Computed values

DFT-r2SCAN run on Zn2GaO2N (space group Cmc21) finished: calculated Kane energy of the transition across the least direct gap = 4.60 eV
r2SCAN+U run on Cu4Mg2V6O21 (space group P1) finished: calculated Kane energy of the transition across the least direct gap = 0.00 eV, calculated height of the onset of absorption above the band gap = 0.36 eV, birefringence at 589 nm = 0.273, refractive index at 589 nm = 2.38